Computed values

DFT (r2SCAN) predicts that Ba2CdSnO5 (Ima2) has a unit-cell volume of 597.6 Å³ and a number of formula units Z of 4. DFT (PBE) gives β-NaFeO2-type magnesium silicon nitride a unit-cell volume (16 atoms) of 175.9 Å³. DFT (r2SCAN) gives LiMgOF (P4/mmm) a unit-cell volume (Z = 1) of 35.12 Å³. MACE-MPA-0 (machine-learned potential) predicts that LaHfBiO6 (P312) has a unit-cell volume of 138.9 Å³, a number of atoms in the cell of 9 and a volume per atom of 15.44 Å³. DFT (r2SCAN) predicts that Dy2PdGe6 (Cmce) has a unit-cell volume (72 atoms) of 1417 Å³ and a volume per atom of 19.68 Å³. r2SCAN+rVV10 gives CuC (R-3m) a unit-cell volume (hexagonal axes, 96 atoms) of 970.6 Å³. DFT (r2SCAN) gives CaBeGe (P-6m2) a unit-cell volume of 58.44 Å³ and a number of atoms in the cell of 3. DFT (r2SCAN) predicts that ordered Ba0.75Sr0.25O (Pm-3m) has a unit-cell volume of 163.0 Å³ and a number of atoms in the cell of 8.